{"compound": "Au2Cu2TiS4", "space_group": "I-42m", "method": "DFT (r2SCAN)", "calculated band gap [eV]": 1.11}
{"compound": "TaHS", "space_group": "P-3m1, No. 164", "method": "r2SCAN+rVV10", "quadrupole coupling size (H) [MHz]": 0.059, "highest NQR line (H) [MHz]": 0.044, "field gradient Vzz (S) [×10²¹ V/m²]": -2.75, "field gradient's asymmetry (S)": 0.00, "quadrupole coupling size (S) [MHz]": 4.62, "highest NQR line (S) [MHz]": 2.31}
{"compound": "RbPuSnBr6", "space_group": "P312, No. 149", "method": "r2SCAN+U", "formation energy [eV per atom]": -1.61}
{"compound": "Nb2Ni3Ga", "space_group": "P63/mmc", "method": "DFT (r2SCAN)", "reflectance (450 nm) [%]": 59, "reflectance (550 nm) [%]": 59, "reflectance (633 nm) [%]": 61, "reflectance (650 nm) [%]": 61}
{"compound": "GaAl2N2As", "space_group": "I-4m2", "method": "DFT (r2SCAN)", "resistivity times mean free path, ρλ (along c) [10⁻¹⁶ Ω m²]": 389.5}
{"compound": "NiAg5Al2(103)", "space_group": "P4/mmm, No. 123", "system": "spin-unpolarized", "method": "DFT (r2SCAN)", "surface energy [J/m²]": 1.14}
{"compound": "SrCdSSe", "space_group": "R3m", "method": "DFT (r2SCAN)", "formation energy [eV per atom]": -1.51}
{"compound": "amorphous As21Ge18Se61", "method": "r2SCAN with HSE06's shift", "remark": "a learned potential made the glass", "refractive index at 1550 nm": 2.631}
{"compound": "P3121 Te(10-10) on Fddd Sc2Se3(111)", "method": "r2SCAN+rVV10", "work of separation [J/m²]": 0.276, "shortest distance across [Å]": 3.08, "interface dipole [eV]": -0.669}
{"compound": "BaIrAl2", "space_group": "R-3m, No. 166", "method": "DFT (r2SCAN)", "interband ε2 (0.5 eV)": 12, "interband ε2 (0.75 eV)": 14, "interband ε2 (1 eV)": 12, "interband ε2 (1.25 eV)": 20, "interband ε2 (1.5 eV)": 13, "interband ε2 (2 eV)": 10}
{"compound": "Zn2Ga2Al3", "space_group": "C2/m", "method": "DFT (r2SCAN)", "formation energy [eV per atom]": 0.07}
{"compound": "CoCu5", "space_group": "P2/m", "method": "DFT (PBEsol)", "lowest optical phonon at the zone centre (negative if imaginary) [cm⁻¹]": 105.2}
{"compound": "Na2BaRuF8", "space_group": "P2/m, No. 10", "method": "DFT (r2SCAN)", "hole mass (along b) [m_e]": 5.3}
{"compound": "Ba8La", "space_group": "I4/mmm, No. 139", "method": "DFT (r2SCAN)", "magnetisation [T]": 0.024, "spin polarisation at Fermi level [%]": 57}
{"compound": "monoclinic ZnAs2", "system": "at 600 kelvin", "method": "DFT (r2SCAN)", "lattice thermal conductivity (a) [W/(m K)]": 4.5, "lattice thermal conductivity (b) [W/(m K)]": 4.3, "lattice thermal conductivity (c) [W/(m K)]": 5.8}
{"compound": "F-43m AlP(110) on Cmcm Sr3Sn2O7(100)", "method": "r2SCAN+rVV10", "work of separation [J/m²]": 0.832, "shortest distance across [Å]": 1.83, "interface dipole [eV]": 3.38}
{"compound": "MgZnCo4S8", "space_group": "F-43m, No. 216", "method": "DFT (r2SCAN)", "remark": "without LO-TO splitting", "highest zone-center phonon [cm⁻¹]": 429}
{"compound": "ordered Hg0.25Zn0.75S", "space_group": "Pm, No. 6", "system": "neutral Zn vacancy (VZn) (site 1 of 6), 32-atom simulation cell", "method": "DFT (r2SCAN)", "calculated widest gap near the Fermi level [eV]": 1.624, "calculated gap between filled and empty levels [eV]": 0.000}
{"compound": "Rb3K4AgCl8", "space_group": "C2/m, No. 12", "method": "r2SCAN+rVV10", "energy above hull [meV/atom]": 43, "cohesive energy [eV/atom]": 3.28, "density [g/cm³]": 2.72}
{"compound": "Sc4InN3", "space_group": "P6_3/mmc, No. 194", "method": "DFT (r2SCAN)", "calculated band gap [eV]": 0.00}
{"compound": "4H-SiC", "space_group": "P63mc", "system": "B on C's site next to Si on C's site", "method": "DFT (r2SCAN)", "binding energy (positive if they attract) (B_C(0) + Si_C(+1) → B_C–Si_C(+1)) [eV]": 1.28, "binding energy (positive if they attract) (B_C(0) + Si_C(0) → B_C–Si_C(0)) [eV]": 0.74, "binding energy (positive if they attract) (B_C(-1) + Si_C(0) → B_C–Si_C(-1)) [eV]": 0.04}
{"compound": "Sc6AlP2Se3", "space_group": "C2/m", "method": "DFT (r2SCAN)", "plasma frequency [eV]": 2.97, "rms Fermi velocity [×10⁵ m/s]": 4.54, "resistivity times mean free path [×10⁻¹⁶ Ω m²]": 27.0, "lowest plasma frequency [eV]": 2.56, "highest plasma frequency [eV]": 3.19, "resistivity times mean free path along best axis [×10⁻¹⁶ Ω m²]": 24.4}
{"compound": "H6O2ICl", "space_group": "R3m, No. 160", "method": "HSE06+D3", "remark": "doubtful: two programs disagree under rVV10", "lattice constant c [Å]": 20.39}
{"compound": "C8H8BrNO", "space_group": "P-1, No. 2", "method": "r2SCAN+rVV10", "mean Bader basin volume (C) [Å³]": 10.3, "mean Bader basin volume (H) [Å³]": 5.9, "mean Bader basin volume (O) [Å³]": 15.5, "mean Bader basin volume (N) [Å³]": 13.3, "mean Bader basin volume (Br) [Å³]": 38.1}
{"compound": "CaYAgSe2S", "space_group": "Cmcm", "method": "DFT (r2SCAN)", "gap slope with pressure [meV/GPa]": -28.7, "calculated gap slope with log volume [eV]": 1.58, "calculated least direct gap slope with log volume [eV]": 1.08, "hydrostatic bulk modulus [GPa]": 54.9}
{"compound": "C4H3KN2O4", "space_group": "C2/c", "method": "r2SCAN+rVV10", "mean phonon frequency (K) [cm-1]": 123, "mean phonon frequency (C) [cm-1]": 868, "mean phonon frequency (O) [cm-1]": 494, "mean phonon frequency (N) [cm-1]": 778, "mean phonon frequency (H) [cm-1]": 1606}
{"compound": "La3Co2Ge2", "space_group": "Immm, No. 71", "method": "r2SCAN with spin–orbit coupling", "spin magnetisation [T]": 0.15}
{"compound": "CaNbO3", "space_group": "P-1", "method": "DFT (r2SCAN)", "bulk modulus [GPa]": 139}
{"compound": "P-3m1 CaMg2N2(0001) on Pnma SnS(100)", "method": "r2SCAN+rVV10 with HSE06 band edges", "conduction offset (film less substrate) [eV]": 1.89}
{"compound": "CoSb2F8", "space_group": "C2/m, No. 12", "method": "r2SCAN+U+rVV10", "remark": "has imaginary modes; without LO-TO splitting", "highest zone-center phonon [cm⁻¹]": 587}
{"compound": "AgInBi(110)", "space_group": "F-43m, No. 216", "system": "film thickness 9.6 Å", "method": "DFT-LDA", "remark": "doubtful: it includes the strain energy of another functional's geometry", "surface energy [J/m²]": 0.63}
{"compound": "NiN4H6O4", "space_group": "C2/m, No. 12", "system": "at p = 2 GPa", "method": "HSE06+BSE", "energy of the lowest bright exciton [eV]": 2.430}